Calculated properties

hexagonal FrYTe2 in P63/mmc, no. 194; r2SCAN+SOC; unit-cell volume 324.6 Å³; number of formula units Z 2
tetragonal FeSbO4 in I41md, no. 109; r2SCANh; unit-cell volume (Z = 4) 262.3 Å³; volume per atom 10.93 Å³
Mo2CrN3 in R-3c; DFT (PBEsol); unit-cell volume (hexagonal axes) 332.2 Å³; number of formula units Z 6
tetragonal La2CoSb3 in P4/nmm, no. 129; r2SCAN+rVV10; unit-cell volume 338.9 Å³; number of formula units Z 2
AuGa2 in Fm-3m; vdW-DF-cx; unit-cell volume 228.7 Å³; number of atoms in the cell 12
VW in Cmmm; r2SCAN meta-GGA; unit-cell volume (Z = 2) 58.36 Å³
Cs4B6Sb11 in F23; HSE06 hybrid DFT; unit-cell volume 6167 Å³; number of formula units Z 8
C14 ZrOs2; DFT (PBEsol); unit-cell volume (Z = 4) 197.5 Å³
hexagonal AlS in P63mc, no. 186; PET-OMat-S+D3(BJ) (machine-learned potential); unit-cell volume 341.0 Å³; number of formula units Z 8
orthorhombic Ga3AlP2Sb2 in Cmm2, no. 35; r2SCAN meta-GGA; unit-cell volume 390.7 Å³; number of formula units Z 2
tetragonal CuZn2GaTe4 in I-42m, no. 121; MACE-MPA-0 (machine-learned potential); unit-cell volume (Z = 2) 466.6 Å³; volume per atom 29.16 Å³
GeIr2O5 in Cmcm; r2SCAN meta-GGA; unit-cell volume 391.0 Å³; number of atoms in the cell 32; volume per atom 12.22 Å³
GeSi3O8 in P3m1; rigid-ion Morse (force field); unit-cell volume (12 atoms) 215.3 Å³
K in Im-3m; MACE-MPA-0 (machine-learned potential); unit-cell volume (2 atoms) 149.6 Å³; volume per atom 74.82 Å³
tetragonal Zr4IrGa in I422, no. 97; DFT (PBEsol); unit-cell volume (12 atoms) 233.3 Å³
monoclinic BaPAs in P21/m, no. 11; BEEF-vdW; unit-cell volume (6 atoms) 170.0 Å³
cubic Cr3PdN in Pm-3m, no. 221; DFT (PBEsol) (remark: doubtful); unit-cell volume 54.28 Å³; number of formula units Z 1
tetragonal MgSc2Fe in P4/mmm, no. 123; DFT (PBEsol); unit-cell volume 75.14 Å³; number of formula units Z 1
Y3FeNi2 in P4/mmm; r2SCAN meta-GGA; unit-cell volume (6 atoms) 113.1 Å³; volume per atom 18.84 Å³
ReAu3Cu in C2/c; DFT (PBEsol); unit-cell volume 310.9 Å³; number of formula units Z 4; volume per atom 15.55 Å³
HfTiTe3 in P21/m; DFT (PBEsol); unit-cell volume 250.7 Å³; number of atoms in the cell 10; volume per atom 25.07 Å³
monoclinic AgZnGaS3 in Cm, no. 8; r2SCAN+rVV10; unit-cell volume (12 atoms) 247.1 Å³; volume per atom 20.59 Å³
cubic perovskite PbHfO3; SevenNet-0 (machine-learned potential); unit-cell volume (5 atoms) 71.79 Å³; volume per atom 14.36 Å³
rhombohedral SrHfO3 in R-3c, no. 167; r2SCAN meta-GGA; unit-cell volume (hexagonal axes, Z = 6) 411.0 Å³
Ti4InSiC2 in P-6m2; r2SCAN meta-GGA; unit-cell volume 111.5 Å³; number of formula units Z 1; volume per atom 13.93 Å³
tetragonal NaAg2NbTe4 in I-42m, no. 121; DFT (PBE); unit-cell volume 566.1 Å³; number of formula units Z 2; volume per atom 35.38 Å³
trigonal ordered Mg0.5Cd0.5S in P3m1, no. 156; SCAN+rVV10; unit-cell volume (4 atoms) 94.72 Å³
cubic HfF3 in Pm-3m, no. 221; r2SCAN+rVV10; unit-cell volume 71.84 Å³; number of atoms in the cell 4; volume per atom 17.96 Å³
tetragonal BaPd2P2 in P4/mmm, no. 123; MACE-MPA-0 (machine-learned potential); unit-cell volume 105.9 Å³; number of formula units Z 1
rhombohedral Hf2ZnC in R3m, no. 160; r2SCAN meta-GGA; unit-cell volume (hexagonal axes) 196.2 Å³; number of formula units Z 3
fluorite CeO2; DFT (PBE); unit-cell volume (12 atoms) 163.1 Å³
SnCSi in Imm2; HSE06 hybrid DFT; unit-cell volume 203.7 Å³; number of formula units Z 4; volume per atom 16.97 Å³